Ba3EuPa2O9 in C2 was studied in HSE06, where its calculated band gap equals 1.48 eV.